DFT results

crystal	space group	case	functional	HSE06 ionization potential of the most stable surface [eV]	E_vac − EC (HSE06) [eV]
Hg2CdTe2Se	Cmc21, no. 36	(100) surface plane	HSE06, as a correction to r²SCAN+rVV10	5.42	4.85